We ran r2SCAN+rVV10 on the LaAlO₃(112̄0)–CuAu(101) interface (remark: this method failed a lab check: a work of adhesion's change between two substrates) and found that its work of separation is 0.890 J/m², its work of adhesion (at most twice the metal's surface energy) is 0.887 J/m² and its contact angle is 112 degrees.

We ran r2SCAN+rVV10 on a F4̄3m ZnS(111)A/R3̄m YOF(011̄2) junction, fit 3 and found that its work of separation is 1.08 J/m², its shortest distance across is 2.02 Å and its interface dipole is 0.720 eV.

When a P4/mbm RbAlF₄(111)/Fd3̄m C(100) junction, fit 2 is calculated with r2SCAN+rVV10, the work of separation is 0.333 J/m², the shortest distance across is 2.58 Å and the interface dipole is -0.421 eV.

We ran r2SCAN+rVV10 on P63/mmc TaS2(0001) on P63/mmc MoS2(0001) (remark: this method failed a lab check: work of separation) and found that its work of separation is 0.418 J/m².

When a P6/mmm TiB₂(101̄1)/P4/mmm TiAl(110) junction is calculated with r2SCAN+rVV10, the work of separation is 3.75 J/m², the shortest distance across is 2.15 Å and the contact potential is 0.42 eV.

When P2/c GdTaO4(010) on Pnnm InS(100) is calculated with r2SCAN+rVV10, the work of separation is 0.399 J/m², the shortest distance across is 2.15 Å and the interface dipole is -1.07 eV.

When a Pm3̄m NbIr₃(111)/P4₂/mnm ZnF₂(101) junction is calculated with r2SCAN+rVV10 (remark: this method failed a lab check: work of separation), the work of separation is 1.50 J/m².

When the N-ended ε-TaN-structured TaN(112̄1)–Tl(0001) interface is calculated with r2SCAN+rVV10, the work of separation is 1.15 J/m², the work of adhesion (at most twice the metal's surface energy) is 0.938 J/m², the contact angle is 0 degrees and the spacing is 2.04 Å.

We ran r2SCAN+rVV10 on a Pm3̄m MgPd(111)/Fm3̄m CoSi₂(111) junction and found that its work of separation is 2.80 J/m², its shortest distance across is 2.25 Å and its contact potential is -0.782 eV.

When Pmc21 AlInN2(010) [wurtzite (10-10)] on R-3m AgScO2(0001) is calculated with r2SCAN+rVV10, the work of separation is 2.25 J/m², the shortest distance across is 2.12 Å and the interface dipole is 1.06 eV.

When P63/m Si3N4(0001) on Fm-3m CaF2(111) is calculated with r2SCAN+rVV10, the work of separation is 1.99 J/m², the shortest distance across is 1.70 Å and the interface dipole is 2.20 eV.

When F-43m AlAs(110) on P63/mmc MoS2(0001) is calculated with r2SCAN+rVV10, the work of separation is 0.254 J/m², the shortest distance across is 3.44 Å and the interface dipole is -0.110 eV.

We ran r2SCAN+rVV10 on the ZnWO₄(010)–Ag(001) interface (remark: this method failed a lab check: a work of adhesion's change between two substrates) and found that its work of separation is 0.68 J/m², its work of adhesion (at most twice the metal's surface energy) is 0.68 J/m² and its contact angle is 118 degrees.

We ran r2SCAN+rVV10 on a Fm3̄m SnTe(100)/R3̄m LiCoO₂(101̄4) junction and found that its work of separation is 0.66 J/m², its shortest distance across is 2.23 Å and its interface dipole is 0.21 eV.

When an I4/mmm Sm₂O₂Te(101)/P2₁/c Ba₃As₁₄(010) junction is calculated with r2SCAN+rVV10, the work of separation is 0.53 J/m², the shortest distance across is 2.48 Å and the interface dipole is -1.49 eV.

When a P4₂/mnm NiF₂(101)/P6₃/mmc MoS₂(0001) junction is calculated with r2SCAN+rVV10, the work of separation is 0.38 J/m², the shortest distance across is 2.90 Å and the interface dipole is 0.39 eV.